DFT results

C2HfSi (#156) | PBEsol | unit-cell volume (4 atoms) 51.89 Å³
AgCu2Pt (#119) | r²SCAN | conventional cell volume 111.7 Å³ | number of atoms in the cell 8
manganese(II) metasilicate (#14) | rev-vdW-DF2 | cell volume 466.8 Å³ | number of formula units Z 8
Ge4Pb3SnTe8 (#160) | r2SCAN+rVV10 | unit cell volume (hexagonal axes) 1452 Å³ | number of formula units Z 3
FeIn3 (#136) | r²SCAN | unit cell volume 333.0 Å³ | number of formula units Z 4
C3Cd2HgN6 (#12) | PBEsol | cell volume V (Z = 2) 321.3 Å³
iron sesquioxide (#12) | r²SCAN | cell volume V (20 atoms) 217.8 Å³
TaSe5 (Cmcm) | rVV10 | volume of the conventional unit cell 616.8 Å³ | number of formula units Z 4 | volume per atom 25.70 Å³
Bi2CaO6 (#162) | r2SCAN+rVV10 | unit cell volume (9 atoms) 130.6 Å³
B2 CdSc | r²SCAN | unit cell volume (2 atoms) 43.68 Å³
wolframite-type ferric niobate | MACE-MPA-0 (machine-learned potential) | conventional cell volume (12 atoms) 137.0 Å³
tungsten aluminium boride (#63) | PBE | unit cell volume 140.7 Å³ | number of atoms in the cell 12
Li2BeSi (F-43m) | PET-OMat-S (machine-learned potential) | volume of the unit cell 189.7 Å³ | number of atoms in the cell 16
Cd4BeS5 (I-4m2) | r²SCAN | conventional cell volume (Z = 2) 457.3 Å³ | volume per atom 22.87 Å³
CuK5O4 (#12) | r2SCAN+D3(BJ) | volume of the unit cell 373.0 Å³ | number of formula units Z 2
Br3La4Te2 (#164) | r2SCAN+rVV10 | conventional cell volume 296.2 Å³ | number of formula units Z 1
Bi24RhS48Sb7 (#1) | r2SCAN+rVV10 | volume of the unit cell 2077 Å³ | number of atoms in the cell 80
InS2Ta (#194) | r2SCAN+rVV10 | cell volume V 160.6 Å³ | number of atoms in the cell 8
AgBaGa2In (#44) | r²SCAN | unit cell volume 246.2 Å³ | number of atoms in the cell 10
CdHfScZn (#99) | r²SCAN | unit cell volume 78.43 Å³ | number of formula units Z 1
SrPbO3 (R-3c) | r²SCAN | unit cell volume (hexagonal axes) 444.6 Å³ | number of atoms in the cell 30
indium(II) sulfide (#160) | r2SCAN+D3(BJ) | cell volume (hexagonal axes) 316.4 Å³ | number of atoms in the cell 12
NbPdZn2 (P4/mmm) | rVV10 (remark: doubtful: it relaxed to a cell whose proportions differ from the given one's by over 8%) | volume of the conventional unit cell 62.64 Å³ | number of formula units Z 1
AsGaSi (#31) | r²SCAN | unit-cell volume 262.2 Å³ | number of formula units Z 4
NbRu2Zn (#225) | r²SCAN | volume of the conventional unit cell 232.1 Å³ | number of formula units Z 4
Nb2CoNiSi2 (R-3m) | PBEsol | unit cell volume (hexagonal axes, 18 atoms) 271.1 Å³ | volume per atom 15.06 Å³
HfLu2MgO6 (#148) | PET-OMAD-S (machine-learned potential) | unit cell volume (hexagonal axes, Z = 3) 377.5 Å³ | volume per atom 12.58 Å³
Hf2P5Ti2 (#12) | PBEsol | conventional cell volume 316.0 Å³ | number of atoms in the cell 18
S3TeZn4 (#6) | vdW-DF3-opt2 | conventional cell volume 173.3 Å³ | number of atoms in the cell 8 | volume per atom 21.66 Å³
dicalcium uranate (#14) | r²SCAN | cell volume V 466.2 Å³ | number of atoms in the cell 32
C2GeSi (#187) | GFN1-xTB (tight binding) (remark: doubtful: it relaxed to a cell whose proportions differ from the given one's by over 8%) | cell volume V (4 atoms) 72.99 Å³ | volume per atom 18.25 Å³
O13Pb3Ru4 (#51) | r²SCAN | cell volume 534.0 Å³ | number of atoms in the cell 40